DFT (PBEsol) run on Sr2CaRhS6 (P21/c) finished: volume of the conventional unit cell = 432.6 Å³, number of formula units Z = 2, volume per atom = 21.63 Å³
rev-vdW-DF2 run on Pb3As4 (P-43m) finished: volume of the conventional unit cell = 215.2 Å³, number of atoms in the cell = 7
MS2 run on InSnBi (F-43m) finished: volume of the conventional unit cell (12 atoms) = 388.2 Å³
r2SCAN meta-GGA run on Sc2AlB6 (P6/mmm) finished: volume of the conventional unit cell = 85.05 Å³, number of formula units Z = 1
SevenNet-0 (machine-learned potential) run on Rh3NiAl2 (P4/mmm) finished: volume of the conventional unit cell (Z = 1) = 80.37 Å³
DFT-LDA run on MnSnO4 (Cmmm) finished: volume of the conventional unit cell (12 atoms) = 124.9 Å³, volume per atom = 10.41 Å³
AM05 run on Mg3Zn2Ag3 (P-62m) finished: volume of the conventional unit cell = 139.8 Å³, number of formula units Z = 1
r2SCAN meta-GGA run on ZrO2 (Pbcn) finished: volume of the conventional unit cell (12 atoms) = 149.4 Å³, volume per atom = 12.45 Å³